Calculated properties

Crystal & Symmetry & Functional & Conventional cell volume (hexagonal axes) [Å³] & Number of atoms in the cell & Volume per atom [Å³] \\
\hline
NiCu3Al3 & R3m & r2SCAN meta-GGA & 266.9 & 21 & 12.71 \\